Computed values

When Fe2Nd2O3Se2 (I4/mmm, no. 139) is calculated with r2SCAN, the K_0 is 90 GPa.
We ran r2SCAN on PdCo4Hf (F-43m, no. 216) and found that its D(E_F) with spin-orbit interaction is 1.08 per eV per atom.